Simulation summary

monoclinic Ni2Ru (space group P2/m) by MACE-MPA-0 (machine-learned potential) => volume of the unit cell 72.18 Å³, number of formula units Z 2